DFT results

## cubic BaB6 [Pm-3m]
SCAN results
unit cell volume: 77.14 Å³
number of formula units Z: 1
volume per atom: 11.02 Å³

## rhombohedral Ag3AsO3 [R3c]
r2SCAN+D4 results
unit cell volume (hexagonal axes, 42 atoms): 585.6 Å³

## antiperovskite Sc3BPb
PBEsol results
unit cell volume: 99.30 Å³
number of formula units Z: 1

## tetragonal CsSeO4 [I4_1/amd]
r2SCAN results
unit cell volume: 482.8 Å³
number of atoms in the cell: 24
volume per atom: 20.12 Å³